At the r2SCAN meta-GGA level, 6H-perovskite LiBa3Os2O9 shows an interband ε2 (0.5 eV) of 1.2, an interband ε2 (0.75 eV) of 0.34, an interband ε2 (1 eV) of 0.65, an interband ε2 (1.25 eV) of 5.8, an interband ε2 (1.5 eV) of 3.5 and an interband ε2 (2 eV) of 6.3.
At the r2SCAN+rVV10 level, orthorhombic Sr3Pd [Cmcm, #63] shows an interband ε2 (0.5 eV) of 69, an interband ε2 (0.75 eV) of 49, an interband ε2 (1 eV) of 29, an interband ε2 (1.25 eV) of 19, an interband ε2 (1.5 eV) of 15 and an interband ε2 (2 eV) of 6.9.
At the r2SCAN meta-GGA level, CaMg4Au2 [P42/mnm] shows an interband ε2 (3 eV) of 4.9 and an interband ε2 (5 eV) of 3.6.
At the r2SCAN meta-GGA level, tetragonal SrMgTiPt2 [I-4m2, #119] shows an interband ε2 (0.5 eV) of 62, an interband ε2 (0.75 eV) of 41, an interband ε2 (1 eV) of 27, an interband ε2 (1.25 eV) of 16, an interband ε2 (1.5 eV) of 18 and an interband ε2 (2 eV) of 15.
According to r2SCAN meta-GGA, orthorhombic Sr4Cu3Zn [Pmm2, #25] has an interband ε2 (3 eV) of 4.1 and an interband ε2 (5 eV) of 2.1.
According to r2SCAN meta-GGA, tetragonal Rh2MnSb has an interband ε2 (0.5 eV) of 13, an interband ε2 (0.75 eV) of 12, an interband ε2 (1 eV) of 13, an interband ε2 (1.25 eV) of 14, an interband ε2 (1.5 eV) of 17 and an interband ε2 (2 eV) of 16.
At the r2SCAN+U+rVV10 level, tetragonal Cs2AgCuBr4Cl2 [I4/mmm, #139] shows an interband ε2 (0.5 eV) of 20, an interband ε2 (0.75 eV) of 27, an interband ε2 (1 eV) of 8.9, an interband ε2 (1.25 eV) of 3.3, an interband ε2 (1.5 eV) of 2.7 and an interband ε2 (2 eV) of 2.7.
At the r2SCAN meta-GGA level, monoclinic La2Ir2Ga3 [C2/m, #12] shows an interband ε2 (3 eV) of 15 and an interband ε2 (5 eV) of 8.6.